[r2SCAN meta-GGA] La₃Ni₂Ge₂P [R-3m] (remark: the magnetic order is undecided): net moment = 0.1 μB/atom
[r2SCAN meta-GGA] Ti₃Ni₁₆Ru₄P₆ [C2]: spin polarisation of the current, negative for the minority spin = 0.0 %, lowest plasma frequency of any direction = 0.82 eV, highest plasma frequency of any direction = 1.28 eV, resistivity times mean free path = 43.8 10⁻¹⁶ Ω m², resistivity times mean free path, along the best axis = 33.5 10⁻¹⁶ Ω m², resistivity times mean free path, along the worst axis = 67.4 10⁻¹⁶ Ω m²
[r2SCAN meta-GGA] Y(CO₃)(OH) [P2₁2₁2₁]: density = 3.87 g/cm³, energy above competing phases = -6 meV/atom, cohesive energy = 5.97 eV/atom
[r2SCAN meta-GGA] Zr₂Ti₃Sb₄Te [P-3m1]: net moment = 0.0 μB/atom
[DFT (PBEsol)] ScMgPdAl [F-43m]: density = 5.03 g/cm³, states at Fermi level = 0.26 per eV per atom
[r2SCAN meta-GGA] Cr₂S₂Cl [Pnma]: density = 3.60 g/cm³, energy above competing phases = 56 meV/atom, cohesive energy = 3.91 eV/atom, states at Fermi level = 0.34 per eV per atom
[r2SCAN meta-GGA] Ti₂Nb₃Pt₃B [P6₃/mcm]: theoretical band gap = 0.0 eV
[HSE06 hybrid DFT] TaTe₂I₂ [P-1]: theoretical least direct gap = 1.09 eV
[DFT (PBEsol)] MnFe₂Pd₃ [P4/mmm]: net moment = 1.8 μB/atom
[SevenNet-0 (machine-learned potential)] Ti2CN [P4/mmm], 1 + 1 superlattice: volume = 10 Å³/atom
[DFT (PBEsol)] HfVGaC [P-6m2]: phonon-limited resistivity at 300 K along the best direction = 46.49 μΩ cm, ratio of the highest to the lowest resistivity by direction = 1.86, phonon-limited resistivity at 77 K by Ziman's formula = 8.08 μΩ cm, rise of the phonon-limited resistivity with temperature at 300 K = 0.38 % per K, Drude lifetime of the electrons at 300 K = 10.1 fs, plasma energy in PBEsol = 2.97 eV
[r2SCAN meta-GGA] Re₄CoOsIr₂ [Amm2]: largest atomic moment = 0.86 μB, magnetisation = 0.00 T, size of the spin polarisation at Fermi level = 0.0 %, lead of parallel spins over the best other order = -13 meV per magnetic atom